First-principles data

Q: What does r2SCAN+rVV10 with HSE06 band edges give for Rh (001) deposited on InTaO4 (010) (wolframite structure)?
A: The Schottky barrier height for electrons is 2.11 eV.

Task: estimate the GGA-PBEsol result for the neutral oxygen vacancy (V_O) (site 4 of 4) in CuPdP2O7 [C2] (periodic cell with 33 atoms) (remark: not the ground state).
Answer: density of states within about 0.4 eV of the Fermi energy 0.438 states/eV per atom, degree of spin polarisation around EF -6.69 % and maximum site-projected spin moment 0.636 Bohr magnetons

Q: What does r2SCAN+rVV10 shifted to the HSE06 gap give for AgYSrSe3 [P2_1/m]?
A: The refractive index at 17° from [001] at a wavelength of 589 nm is 2.72, the refractive index at 589 nm in a direction 31° from the a axis is 2.76 and the refractive index at 589 nm for light polarized along b is 2.82.

Task: estimate the r²SCAN result for RuCo2Hf3 [P4/mmm].
Answer: ε″ (interband, 3 eV) 19 and ε″ (interband, 5 eV) 14